1. triclinic Lu3AuO6 (P-1): r2SCAN shifted to the HSE06 gap long-wavelength refractive index 2.15, high-frequency dielectric constant 4.61, refractive index at a wavelength of 589 nm 2.21, long-wavelength birefringence 0.287, refractive-index anisotropy at 589 nm 0.342, Abbe's number 23
2. PdPt3 (Pm-3m): r2SCAN palladium site moment 0.37 μB, platinum site moment 0.29 μB
3. monoclinic rubidium tantalate, V_O defect, lattice site 4i, frac. coords [0.12, 0, 0.45]: r2SCAN with HSE06 band edges E_ZPL (hole capture, initial charge +1) 3.73 eV, E_rel (h⁺ capture at q = +1) 1.32 eV, avg. phonon energy (h⁺ capture at q = +1) 55 meV, Huang–Rhys factor (lower bound) for hole capture in the +1 charge state 24.0, classical NMP hole-capture barrier (initial charge state +1) 1.09 eV, luminescence peak if a centre of charge +1 captures a hole radiatively 2.40 eV
4. monoclinic Ba2Ga2SnGeSb6 (Pm): optB86b-vdW average DOS within approximately ±0.4 eV of the Fermi level 0.231 states/eV per atom
5. TiNb3O6 (R-3): HSE06 + spin-orbit coupling intrinsic thermopower at 900 K 183 μV/K
6. monoclinic Tl2PaPu2S6 (C2/m): r2SCAN+rVV10 enthalpy of formation -1.59 eV per atom
7. trigonal Cd2HgZnS4 (P3m1): AM05 Debye temperature (elastic) 218.9 K
8. BaSn2O3 (Imma): r2SCAN shifted to the HSE06 gap theoretical absorption onset relative to the band gap 0.18 eV, absorption threshold for vertical transitions at α = 10 μm⁻¹ 2.70 eV, direct absorption coefficient at 589 nm 6.9 per μm, η_max of an ideal 0.5 μm thick solar cell (direct transitions only) 26.9 %
9. MnCoSn4, (100) film, about 10 Å thick: PBEsol workfunction 4.31 eV
10. orthorhombic WFe2P12 (Pbcn): r2SCAN cell volume per atom 14.4 Å³ per atom
11. Sr2CdAs2 (Cmc21), electrons: r2SCAN + spin-orbit coupling maximum power factor per unit relaxation time (PF/τ) at 300 K 2.0 ×10¹⁰ W/(m K² s), maximum power factor per unit relaxation time (PF/τ) at 600 K 7.4 ×10¹⁰ W/(m K² s), maximum power factor per unit relaxation time (PF/τ) at 900 K 15 ×10¹⁰ W/(m K² s)
12. SrCuScS3 (Cmcm), Fe on Sc's site: DD-RSH-CAM (0/-) thermodynamic transition level above the valence band edge 0.79 eV, (0/-) thermodynamic transition level below the conduction band edge 1.60 eV